DFT results

tetragonal Ti₈GaC₄ [I4/m] by PET-OMAD-S (machine-learned potential) => cell volume (Z = 2) 337.8 Å³, volume per atom 12.99 Å³
TiPt2CoGe2 [P-6m2] by DFT (LDA) => unit cell volume (6 atoms) 83.04 Å³, volume per atom 13.84 Å³
rhombohedral AgCuCl₆ [R3̄] by DFT (PBEsol) => volume of the unit cell (hexagonal axes, Z = 3) 520.5 Å³
L12 Pt₃Sn by PET-OMat-S (machine-learned potential) => cell volume V (4 atoms) 66.89 Å³